Formula  Space group  Theory  Remark  Result
cubic Mg  Fm-3m  DFT-LDA  -  volume of the unit cell (4 atoms) 86.76 Å³
cubic Cr1 F6 Hg1 Rb2  Fm-3m  DFT (PBE)  doubtful  volume of the unit cell 819.2 Å³; number of formula units Z 4; volume per atom 20.48 Å³
CsZnI3  Cmc21  DFT (PBEsol)  doubtful: it relaxed to a cell whose proportions differ from the given one's by over 8%  volume of the unit cell 843.9 Å³; number of formula units Z 4
tetragonal Mn2 Pt9 Ta1  P4/mmm  DFT (r2SCAN)  -  volume of the unit cell (12 atoms) 182.6 Å³